1. Dy2NiSi2 (#12): DFT-r2SCAN (remark: 4f moments left out; the magnetic order is undecided) net magnetization 0.12 Bohr magnetons per atom
2. MnPdAs6 (#12): DFT-r2SCAN net magnetization 0.00 Bohr magnetons per atom
3. Sr2CoO2Cl2 (#139): HISS net magnetization 0.43 Bohr magnetons per atom
4. LaRuF7 (#65): r2SCAN+rVV10 (remark: the magnetic order is undecided) net magnetization 0.00 Bohr magnetons per atom
5. Ba2CaAlSi2 (Ibam): DFT-r2SCAN net magnetization 0.14 Bohr magnetons per atom
6. ZnFeOCl3 (#4): r2SCAN+U+rVV10 net magnetization 0.00 Bohr magnetons per atom
7. Pt2CrTiO6 (#157): r2SCAN+U (remark: the magnetic order is undecided) net magnetization 0.00 Bohr magnetons per atom
8. ZnNiF4 (#15): r2SCAN+U net magnetization 0.00 Bohr magnetons per atom
9. In4SbS8 (#216): DFT-r2SCAN net magnetization 0.00 Bohr magnetons per atom
10. MnIr4CuGa2 (#123): DFT-r2SCAN net magnetization 0.00 Bohr magnetons per atom
11. Tl2HgPaBr6 (#1): r2SCAN+rVV10 net magnetization 0.10 Bohr magnetons per atom
12. Mo3N2 (#70): vdW-DF-cx net magnetization 0.00 Bohr magnetons per atom
13. LaMn2Si2N (#65): TM net magnetization 0.00 Bohr magnetons per atom
14. Cs4IrO4 (#12): r2SCANh net magnetization 0.33 Bohr magnetons per atom
15. Mo3VSe8 (#187): r2SCAN+rVV10 net magnetization 0.08 Bohr magnetons per atom
16. SrMnF6 (#149), on the lattice of CaMnF6: vdW-DF-cx net magnetization 0.38 Bohr magnetons per atom